Compound & Space group & Theory & Result \\
\hline
cubic LiGaCr4S8 & F-43m, cubic & r2SCAN meta-GGA & maximum sphere-projected spin moment 2.73 Bohr magnetons; energy change from the most favourable altermagnetic order to the most favourable competing order -33 meV per magnetic atom \\
monoclinic NaTl3Pu2Se6 & C2/m, monoclinic & r2SCAN+rVV10 & maximum sphere-projected spin moment 4.24 Bohr magnetons \\